Simulation summary

Compound & Symmetry & Theory & Largest sphere-integrated spin magnetic moment [Bohr magnetons] \\
\hline
KNa$_2$NiO$_2$ & I4/mmm, tetragonal & DFT-r2SCAN & 0.80 \\
Sc$_4$FeAu & C2/c, monoclinic & DFT-r2SCAN & 1.76 \\